GaAlSb2 (No. 156) by DFT (r2SCAN) → conventional cell volume 116.6 Å³, number of formula units Z 1, volume per atom 29.16 Å³
Li3(SO4)Br (No. 186) by DFT (PBE) → unit cell volume 249.5 Å³, number of atoms in the cell 18
SrCd2 (No. 194) by DFT (r2SCAN) → conventional cell volume (Z = 4) 329.3 Å³
NbSe (No. 187) by DFT (r2SCAN) → cell volume (2 atoms) 35.65 Å³, volume per atom 17.83 Å³
PbCd3Te4 (No. 160) by PET-OMAD-S (machine-learned potential) → volume of the unit cell (hexagonal axes) 885.2 Å³, number of formula units Z 3
Al2S3 (No. 167) by DFT (PBE) → unit cell volume (hexagonal axes) 525.6 Å³, number of formula units Z 6
cubic perovskite KNiF3 (Pm-3m) by DFT (PBE) → unit cell volume (Z = 1) 66.73 Å³
YTaN2O (No. 69) by MACE-MPA-0 (machine-learned potential) → conventional cell volume 502.9 Å³, number of formula units Z 8